crystal & space group & functional & optical reflectivity R at 450 nm [%] & optical reflectivity R at 550 nm [%] & optical reflectivity R at 633 nm [%] & optical reflectivity R at 650 nm [%] \\
\hline
Sc$_8$Ru$_2$Pt & Imm2, No. 44 & r²SCAN & 46 & 48 & 51 & 51 \\